With r2SCAN + spin-orbit coupling, we obtain for BOS in P1 (remark: The undoped crystal's own electrons and holes change the coefficient by 10 μV/K or more up to 10¹⁸ per cm³ at 900 K, and the second set's often at heavier doping and lower temperature too. Those values hang on the gap, and on giving electrons and holes the same relaxation time. r2SCAN usually makes a gap too narrow. HSE06 gives these bands a gap of 2.17 eV) an intrinsic electron or hole concentration at 900 K of 4.9e+16 cm^-3.
Calculations on Rb2PtC2 in No. 164 with r2SCAN + spin-orbit coupling (remark: The undoped crystal's own electrons and holes change the coefficient by 10 μV/K or more up to 10¹⁹ per cm³ at 900 K, and the second set's often at heavier doping and lower temperature too. Those values hang on the gap, and on giving electrons and holes the same relaxation time. r2SCAN usually makes a gap too narrow. HSE06 gives these bands a gap of 1.49 eV) yield an intrinsic electron or hole concentration at 600 K of 2.7e+16 cm^-3 and an intrinsic electron or hole concentration at 900 K of 9.4e+17 cm^-3.
With HSE06 + spin-orbit coupling, we obtain for InSnSe3 in P-1 an intrinsic electron or hole concentration at 300 K of 6.3e+20 cm^-3, an intrinsic electron or hole concentration at 600 K of 6.5e+20 cm^-3 and an intrinsic electron or hole concentration at 900 K of 7e+20 cm^-3.
Calculations on BaSrMgSb2 in No. 36 with HSE06 + spin-orbit coupling yield an intrinsic electron or hole concentration at 600 K of 5e+15 cm^-3 and an intrinsic electron or hole concentration at 900 K of 1.7e+17 cm^-3.
Calculations on thorium diarsenide in No. 62 with r2SCAN + spin-orbit coupling (remark: The undoped crystal's own electrons and holes change the coefficient by 10 μV/K or more up to 10²⁰ per cm³ at 300 K, up to 10²⁰ at 600 K and up to 10²⁰ at 900 K, and the second set's often at heavier doping and lower temperature too. Those values hang on the overlap, and on giving electrons and holes the same relaxation time. r2SCAN can close a real gap. HSE06 gives these bands no gap) yield an intrinsic electron or hole concentration at 300 K of 7.3e+19 cm^-3, an intrinsic electron or hole concentration at 600 K of 1.1e+20 cm^-3 and an intrinsic electron or hole concentration at 900 K of 1.7e+20 cm^-3.
With r2SCAN + spin-orbit coupling, we obtain for nevskite (bismuth monoselenide) in No. 164 (remark: The undoped crystal's own electrons and holes change the coefficient by 10 μV/K or more up to 10²⁰ per cm³ at 300 K, up to 10²⁰ at 600 K and up to 10²¹ at 900 K, and the second set's often at heavier doping and lower temperature too. Those values, of which some even have their sign reversed, hang on the overlap, and on giving electrons and holes the same relaxation time. r2SCAN can close a real gap. HSE06 gives these bands no gap) an intrinsic electron or hole concentration at 300 K of 3.8e+19 cm^-3, an intrinsic electron or hole concentration at 600 K of 9.5e+19 cm^-3 and an intrinsic electron or hole concentration at 900 K of 1.6e+20 cm^-3.
Calculations on Cd2GeP4 in No. 62 with HSE06 + spin-orbit coupling yield an intrinsic electron or hole concentration at 600 K of 3.6e+14 cm^-3 and an intrinsic electron or hole concentration at 900 K of 4.3e+16 cm^-3.
With r2SCAN + spin-orbit coupling, we obtain for sodium monouranate in No. 55 an intrinsic electron or hole concentration at 900 K of 1.5e+16 cm^-3.
Calculations on Ta4Ir5Sb5 in No. 82 with r2SCAN + spin-orbit coupling (remark: The undoped crystal's own electrons and holes change the coefficient by 10 μV/K or more up to 10¹⁸ per cm³ at 900 K, and the second set's often at heavier doping and lower temperature too. Those values hang on the gap, and on giving electrons and holes the same relaxation time. HSE06 gives these bands a gap of 1.53 eV) yield an intrinsic electron or hole concentration at 600 K of 4.5e+15 cm^-3 and an intrinsic electron or hole concentration at 900 K of 3.4e+17 cm^-3.
Calculations on Sr3Ga2O6 in I4/mmm with r2SCAN + spin-orbit coupling yield an intrinsic electron or hole concentration at 900 K of 1.3e+15 cm^-3.
With r2SCAN + spin-orbit coupling, we obtain for Zn2OS in No. 122 an intrinsic electron or hole concentration at 900 K of 1.2e+15 cm^-3.
Calculations on orthorhombic cadmium diphosphide with r2SCAN + spin-orbit coupling yield an intrinsic electron or hole concentration at 900 K of 9.2e+15 cm^-3.